Simulation summary

[r²SCAN+DMFT at 600 K] Na2AgF4 in P21/c: fraction of states at the poorer edge of the gap from a single magnetic species in dynamical mean-field theory = 51 %